When RbZn4As3 (rubidium zinc arsenide) (P4/mmm) is calculated with r2SCAN, the bulk modulus is 38 GPa.
We ran r2SCAN on W2Si (tungsten silicide) (Fddd) and found that its bulk modulus is 300 GPa.
When SrCo3(CO3)4 (R3) is calculated with r2SCAN+U, the bulk modulus is 113 GPa.
We ran r2SCAN on Cu2CdIn2Se5 (Cm) and found that its bulk modulus is 59 GPa.
When intermetallic Nb6Mo5Ga (Immm) is calculated with r2SCAN, the bulk modulus is 212 GPa.
We ran r2SCAN+U on Fe6Ti4O15 (P-1) and found that its bulk modulus is 191 GPa.
We ran PET-MAD-S 1.6 (machine-learned potential) on Al3As2InPSb (Pm) and found that its bulk modulus is 62 GPa.
In the lab, CdI2 (P-3m1) shows a bulk modulus of 18.04 GPa (CdI2 type, 298 K, isothermal, Hill average from single-crystal constants, Brillouin scattering). We ran r2SCAN+rVV10 on 2H-CdI2 (P-3m1) and found that its bulk modulus is 19 GPa.